Calculated properties

At the r²SCAN+rVV10 with HSE06 band edges level, Sb(0001) on ZrSiO4(101) (zircon structure) shows a barrier height ΦBn of 3.77 eV.
At the r²SCAN+rVV10 with HSE06 band edges level, Ti3AlN(110) [Pm-3m] on a ZnSe(110) [F-43m] substrate (remark: this method failed a lab check: a barrier's change between two metals on one substrate) shows a barrier height ΦBn of 0.85 eV and a barrier height ΦBp of 1.49 eV.